MACE-MPA-0 (machine-learned potential) gives perovskite MgGeO$_3$ a conventional cell volume of 190.4 Å³ and a number of formula units Z of 4.

HSEsol gives PbSn$_2$ZnS$_4$ (No. 8) a conventional cell volume (Z = 2) of 389.1 Å³.

r²SCAN gives anti-K2NiF4-type Ca$_4$P$_2$O a conventional cell volume of 302.4 Å³, a number of atoms in the cell of 14 and a volume per atom of 21.60 Å³.

r²SCAN gives TlMnSe$_2$ (No. 194) a conventional cell volume of 191.0 Å³, a number of atoms in the cell of 8 and a volume per atom of 23.87 Å³.

PET-OMat-S (machine-learned potential) predicts that RbKLiAs (P21/m) has a conventional cell volume (8 atoms) of 263.7 Å³.

r²SCAN gives BaSr3S4 (Pm-3m) a conventional cell volume of 233.7 Å³ and a number of atoms in the cell of 8.

r²SCANh predicts that Hf$_3$WN$_6$ (No. 206) has a conventional cell volume (80 atoms) of 972.0 Å³.

r²SCAN+rVV10 predicts that Ba$_2$PI (No. 166) has a conventional cell volume (hexagonal axes, Z = 3) of 478.8 Å³ and a volume per atom of 39.90 Å³.